Simulation summary

* K-ended potassium magnesium fluoride (001)–ruthenium aluminide (110) interface: r²SCAN+rVV10 with HSE06 band edges (remark: the interface didn't stay intact) Schottky barrier Φ_n 4.13 eV
* MoW₃Se₃Te₅ [P3m1, trigonal], bismuth incorporated on the tungsten sublattice (next to 6 Se), 1 in 9: DFT-HSE06 (remark: doubtful: it includes the strain energy of another functional's geometry) substitution energy E_sub 3.31 eV
* PdKCsI₃Cl [Pm, monoclinic]: DFT-r2SCAN ΔE_f -1.34 eV per atom
* NiBiLi₄O₆ [C2, monoclinic]: r²SCAN+U m*_h,b 3.3 m_e, hole effective mass at 14° from [101] 3.5 m_e, hole effective mass at 13° from [101̄] 12 m_e